Calculated properties

With r2SCAN+rVV10, we obtain for orthorhombic Dy$_{5}$Ni$_{2}$In$_{4}$ (Pbam) (remark: 4f moments left out) a magnetic moment of 0.00 μB per formula unit.
With HSE06, we obtain for monoclinic Nb(BO$_{3}$)(TeO$_{3}$) (P2$_{1}$) a magnetic moment of 0.00 μB per formula unit.
Calculations on GeS2 (Ibam) with HSE06+D3 yield a magnetic moment of 0.00 μB per formula unit.
Calculations on monoclinic LiMgI$_{3}$ (C2/m) with r2SCAN+rVV10 yield a magnetic moment of 0.00 μB per formula unit.